BEEF-vdW run on hexagonal β-CuCNS finished: unit cell volume (8 atoms) = 144.9 Å³, volume per atom = 18.11 Å³
DFT-PBEsol run on SnCuAg₂ (Pmn2₁) finished: cell volume = 134.2 Å³, number of formula units Z = 2, volume per atom = 16.78 Å³
r2SCAN+rVV10 run on In₂Rb₃I₅ (C2/m) finished: unit cell volume = 910.8 Å³, number of formula units Z = 2, volume per atom = 45.54 Å³
DFT-r2SCAN run on CrSr₂GeO₆ (Fm-3m) finished: volume of the conventional unit cell (40 atoms) = 444.0 Å³
DFT-r2SCAN run on Al₄Lu₃Eu (I4/mmm) finished: unit cell volume (Z = 2) = 359.0 Å³
r2SCAN+rVV10 run on CdCuSbSe₃ (Cc) finished: unit cell volume (24 atoms) = 592.3 Å³
DFT-r2SCAN run on ZrYSCl₂ (C2/m) finished: cell volume V = 476.2 Å³, number of atoms in the cell = 20
DFT-HSE06 run on SiTe2 (Ibam) finished: volume of the conventional unit cell (Z = 4) = 486.7 Å³
DFT-r2SCAN run on Al₅AgSe₈ (F-43m) finished: unit-cell volume (Z = 4) = 1226 Å³
DFT-PBEsol run on AlAg₂Co₃ (C2/m) finished: cell volume = 158.0 Å³, number of atoms in the cell = 12
DFT-r2SCAN run on BaYF5 (Immm) finished: unit cell volume (14 atoms) = 302.8 Å³, volume per atom = 21.63 Å³
r2SCAN+rVV10 run on RuMn₃TiP₄ (Cmcm) finished: unit-cell volume = 485.6 Å³, number of atoms in the cell = 36